First-principles data

[r²SCAN+U+rVV10] K₂CoBr₆ in R3̄m, #166: average Bader volume of K = 21.5 Å3, average Bader volume of Co = 10.0 Å3, average Bader volume of Br = 33.6 Å3